Calculated properties

1. beryllium monoxide (P4₂/mnm): DFT-HSE06 calculated band gap E_g 9.14 eV [measured: BeO (P63mc): band gap 10.6 eV]
2. phosphorus(III) iodide (P6₃): r2SCAN+rVV10 calculated band gap E_g 2.16 eV